Calculated properties

Crystal; Symmetry; Method; Average volume per atom [Å3/atom]
Ca3Tl4F10; I4/mmm, No. 139; r2SCAN; 18
chalcopyrite SnCdP2; I-42d, No. 122; optB88-vdW; 27